| compound | space group | case | theory | remark | result |
|---|---|---|---|---|---|
| wolframite-type zinc tungstate | - | tin incorporated on the zinc sublattice, on 1 of 4 sublattice sites | r²SCAN+rVV10 | - | calculated widest gap near the Fermi level 2.209 eV; calculated gap between filled and empty levels 0.798 eV |
| Ti4V3(10-17) slab | R-3m | - | r2SCAN meta-GGA | - | surface energy 2.03 J/m2 |
| CuHg2GaS4 | I-4 | n-type carriers | r²SCAN + spin-orbit coupling | The undoped crystal's own electrons and holes change the coefficient by 10 μV/K or more up to 10¹⁸ per cm³ at 600 K and up to 10¹⁹ at 900 K, and the second set's often at heavier doping and lower temperature too. Those values hang on the gap, and on giving electrons and holes the same relaxation time. r2SCAN usually makes a gap too narrow. HSE06 gives these bands a gap of 0.97 eV | Seebeck coefficient at 600 K (doping 1e+18 per cm³) -124 μV/K; Seebeck coefficient at 600 K (doping 1e+19 per cm³) -103 μV/K |
| MnNpSe3 | Cmcm | - | r2SCAN meta-GGA | - | band centre from the Fermi level (filled shells, Se 4p) -2.96 eV |